Simulation summary

Task: estimate the PET-OMAD, Reuss's bound at 300 K (on a structure that the potential relaxed and DFT didn't) result for tetragonal CaIrSi$_{3}$ in I4mm, No. 107.
Answer: MLIP-predicted bulk modulus (Reuss average) at 300 K 106 GPa

Q: What does DFT-PBEsol give for B3 aluminium phosphide (under 1.5 GPa)?
A: The lattice parameter along the a axis is 5.446 Å, the theoretical density is 2.383 g/cc, the mean nearest-neighbor separation is 2.358 Å, the minimum distance from Al to its nearest neighbors is 2.358 Å, the maximum first-shell Al–neighbour separation r$_{max}$ is 2.358 Å and the volumetric change is -1.653 %.
Measurements on AlP (cubic, F-43m) at ambient pressure find a density of 2.4 g/cm³ (300 K). Measurements on AlP (sphalerite, F-43m) at ambient pressure find a = 5.451 Å (298 K).

Task: estimate the DFT (r2SCAN) result for Cs4ClF3 in Pm-3m.
Answer: electron effective mass m* 0.43 m_0

Task: estimate the hybrid DFT (HSE06) result for orthorhombic LiSr$_{2}$NH$_{2}$ in Pnma, No. 62.
Answer: calculated bandgap 2.37 eV

Q: What does DFT (r2SCAN) give for rhombohedral LiNbS$_{2}$ in R3m, No. 160?
A: The high-frequency dielectric constant is 11.58, the lowest optical phonon frequency at Γ is 220 cm^-1 and the highest zone-centre phonon wavenumber with the longitudinal-optical (LO) correction is 447 cm^-1.

Task: estimate the DFT (r2SCAN) result for rhombohedral KPt$_{4}$Ge$_{2}$ in R$\bar{3}$m, No. 166 (spin-restricted).
Answer: theoretical density 11.36 g/cc, cohesive energy of the solid 4.93 eV/atom and D(E$_{F}$) 0.348 per eV per atom

Q: What does DFT (LDA) give for rhombohedral RbScS$_{2}$ in R$\bar{3}$m, No. 166?
A: The calculated minimum direct energy gap is 2.358 eV.

Q: What does DFT (r2SCAN) give for orthorhombic CrNiRh in Cmmm, No. 65?
A: The enthalpy of formation is -0.05 eV/atom.

Q: What does DFT (r2SCAN) give for tetragonal Na$_{2}$TcF$_{6}$ in P4$_{2}$/mnm, No. 136?
A: The current spin polarization along the optimal direction is 0.0 %, the maximal altermagnetic spin-splitting energy is 0.00 eV, the avg. altermagnetic splitting ΔE$_{avg}$ is 0.000 eV and the stabilization energy of the best altermagnetic state over the best non-altermagnetic state is 0.0 meV per magnetic atom.

Task: estimate the rVV10 result for rhombohedral SnSb$_{2}$Te$_{4}$ in R$\bar{3}$m, No. 166 (remark: doubtful: the gap is so narrow that the bands may be crossed or inverted).
Answer: calculated bandgap 0.11 eV

Q: What does DFT (r2SCAN) give for Li2TiS3 in C2/c?
A: The theoretical density is 2.70 g/cc, the signed distance to the hull of all other phases (positive above) is 35 meV/atom and the cohesive energy of the solid is 4.30 eV/atom.

Task: estimate the DFT (r2SCAN) result for cubic Tl$_{3}$NbS$_{4}$ in I$\bar{4}$3m, No. 217.
Answer: enthalpy of formation -0.80 eV/atom

Task: estimate the VASP (PBEsol) result for GaSb, doped with 10^20.1 cm⁻³ Be, grown at 700 °C with anion share 0.9 and 10^−1 bar of hydrogen, annealed at 400 °C.
Answer: log10 of the p-type carrier density in 1/cm³ 20.10, thermal ionisation energy of the acceptor 0.0100 eV, log10 dopant solubility [cm^-3] 20.53 and dopant supersaturation -0.277 eV

Task: estimate the DFT (r2SCAN) result for L10 PdCd.
Answer: electrical resistivity of a square nanowire 8 nm wide at 300 K (r2SCAN) 13.3 μΩ·cm

Q: What does DFT (r2SCAN) give for hexagonal RbThAu$_{4}$ in P6/mmm, No. 191?
A: The magnetic moment per atom is 0.00 μB/atom.

Q: What does r2SCAN, for the best-conducting or the mean polarisation give for trigonal AgHg$_{2}$NbF$_{6}$ in P$\bar{3}$1m, No. 162?
A: The threshold energy for interband transitions to give ε″ = 1 (most conductive or averaged polarisation) is 1.12 eV and the first plasmon energy E$_{p}$ (best-conducting or mean polarisation) is 3.44 eV.